Simulation summary

Formula & Space group & System & Functional & Result \\
\hline
SrNd$_3$Te$_4$ & No. 221 & wavelength: 633, thickness: 10 & PBEsol & least plasma energy over polarisations 4.89 eV; ratio of the second-greatest to the greatest of the three principal plasma energies 1; reflectance at 633 nm 11 %; plasmonic quality −ε1/ε2 at 633 nm 0.00; lightness L* 47; redness a* 0.00 \\
Y$_4$TaN$_5$ & No. 12 & - & r²SCAN & least plasma energy over polarisations 4.05 eV; ratio of the second-greatest to the greatest of the three principal plasma energies 0.95; share of sunlight that a flat surface absorbs 47 %; transmittance of daylight through a film 200 nm thick 10 %; plasmonic quality −ε1/ε2 at 555 nm 0.00; reflectance at 555 nm 11 % \\
BaCu & P63/mmc & wavelength: 633, thickness: 10 & r²SCAN+rVV10 & least plasma energy over polarisations 2.70 eV; ratio of the second-greatest to the greatest of the three principal plasma energies 1; reflectance at 633 nm 68 %; plasmonic quality −ε1/ε2 at 633 nm 1.07; lightness L* 80; redness a* 4 \\
Ta$_3$SeS$_8$ & No. 11 & - & r²SCAN & least plasma energy over polarisations 0.76 eV; ratio of the second-greatest to the greatest of the three principal plasma energies 0.36; share of sunlight that a flat surface absorbs 60 %; plasmonic quality −ε1/ε2 at 1064 nm 0.00; reflectance at 1064 nm 39 %; contrast of the reflectance between polarisations at 1064 nm 51 points \\
LiPd2Al4 & R-3m & wavelength: 800, thickness: 10 & PBEsol & least plasma energy over polarisations 7.33 eV; ratio of the second-greatest to the greatest of the three principal plasma energies 1; reflectance at 800 nm 91 %; plasmonic quality −ε1/ε2 at 800 nm 4.36; lightness L* 68; redness a* 29 \\